Calculated properties

DFT-PBEsol run on intermetallic NbMoW₁₀ [P1̄] finished: minimum optical phonon frequency ω_min at the Γ point (imaginary modes negative) = 135.1 cm⁻¹
PET-OMat-S (machine-learned potential) run on intermetallic Mo₂PtNi [I4/mmm] finished: minimum optical phonon frequency ω_min at the Γ point (imaginary modes negative) = 125.8 cm⁻¹
HSE12 run on GeTiO₄ [Cc], +2% (100) biaxial strain finished: minimum optical phonon frequency ω_min at the Γ point (imaginary modes negative) = 19.83 cm⁻¹
DFT-PBEsol run on intermetallic Nb₇Au [P4/mmm], P = 4 GPa finished: minimum optical phonon frequency ω_min at the Γ point (imaginary modes negative) = 97.87 cm⁻¹
hybrid DFT (HSE06) run on intermetallic Ca₃Hg₂Ga [P4/mmm], constrained to the Ca₃Ag₂Ga lattice finished: minimum optical phonon frequency ω_min at the Γ point (imaginary modes negative) = 48.32 cm⁻¹
DFT (r2SCAN) run on Ga₂Al₂PAs₃ [Pmm2] finished: minimum optical phonon frequency ω_min at the Γ point (imaginary modes negative) = 73.02 cm⁻¹
PET-OMat-S (machine-learned potential) run on intermetallic CoCu₅ [P4/mmm], uniaxial [001] strain of +2.25% finished: minimum optical phonon frequency ω_min at the Γ point (imaginary modes negative) = 80.38 cm⁻¹
DFT (r2SCAN) run on ordered Sc₂In₀.₅Al₀.₅ [P6̄m2] finished: minimum optical phonon frequency ω_min at the Γ point (imaginary modes negative) = 80.72 cm⁻¹